With HISS+SOC, we obtain for RbCsAgAu3P2 in Cm (remark: doubtful: it includes the strain energy of another functional's geometry) an energy of mixing from RbCsAu4P2 and RbCsAg4P2 in the I-4m2 structure of -4.553 meV/atom.
With HSE06 hybrid DFT, we obtain for Al4La12Mn3Se28 in #1 a calculated band gap of 0.65 eV.
With r²SCAN+rVV10, we obtain for FOSe in #1 a nearest neighbours (Se–O) of 1.66 Å and a nearest neighbours (Se–F) of 1.78 Å.
Calculations on Ag2AlSc3 in #164 with DFT (PBEsol) yield a resistivity times mean free path, ρλ (in the basal plane) of 13.42 10⁻¹⁶ Ω m², a resistivity times mean free path, ρλ (along c) of 25.62 10⁻¹⁶ Ω m², a Poisson's ratio (Hill average) of 0.331, a longitudinal speed of sound in a polycrystal of 4.972 km/s, a transverse speed of sound in a polycrystal of 2.501 km/s and an elastic Debye temperature of 311.3 K.
Calculations on Ac3AlCu2O9 in #164 with HSE06 hybrid DFT yield a calculated least direct gap of 2.02 eV and a calculated band gap with spin-orbit coupling of 1.74 eV.
With r²SCAN + SOC, we obtain for La2MnNi9 in #65 a magnetic anisotropy constant of 0.20 MJ/m³, a magnetic anisotropy energy of 0.070 meV per magnetic atom, a magnetic anisotropy field of 1.1 T, a magnetic hardness parameter of 1.12, a bound on the energy product of 39 kJ/m³ and a spin magnetisation of 0.44 T.
With DFT-LDA, we obtain for Pt2SrZn3 in #191 a density of states within about 0.2 eV of the Fermi level of 0.351 states/eV per atom.
Calculations on AtEuNiO6 in #149 with r²SCAN+U shifted to the HSE06 gap yield a calculated onset above band gap of 0.18 eV, an onset of direct absorption at 10 per μm of 2.09 eV, a direct absorption at 589 nm of 12 per μm and an efficiency of an ideal solar cell 0.5 μm thick by direct absorption of 19.0 %.
Calculations on In4AlP3Sb2 in I-4m2 with PET-OMat-S (machine-learned potential) (remark: without LO-TO splitting) yield a highest zone-center phonon frequency of 323 cm⁻¹.
With HSE06 hybrid DFT, we obtain for BaPdZn2(110) surface in #63 (11.8-Å-thick slab) (remark: doubtful: it includes the strain energy of another functional's geometry) a surface energy of 0.74 J/m².
With PBEsol+DMFT, we obtain for NiPdSb2Sr in #129 a largest lasting moment of a d shell in the paramagnet of 0.099 μB, a largest instantaneous moment of a d shell of 0.965 μB and a mass enhancement of the quasiparticles of 1.266.
With HISS+SOC, we obtain for a (001) film of LiInF3 (about 13 Å thick (on the ordered crystal's own axes), with Al for the outermost In) (remark: doubtful: this k-mesh is coarse for a metal) a work function of 4.70 eV.
With r²SCAN+U, we obtain for orthorhombic perovskite CaO3V a distance to the next valence band of its spin of 0.00 eV.
With r2SCAN meta-GGA, we obtain for FeNiPt in #38 a formation energy of -0.24 eV per atom.
With SevenNet-l3i5 (machine-learned potential), we obtain for Ba3OS2 in P-3m1 (P-3m1 order with 17% unlike pairs) a formation energy of -2.17 eV per atom.
Calculations on ScAgIn2 in Fm-3m with DFT (PBEsol) yield a longitudinal speed of sound in a polycrystal of 3.462 km/s, a transverse speed of sound in a polycrystal of 1.474 km/s and an elastic Debye temperature of 180.9 K.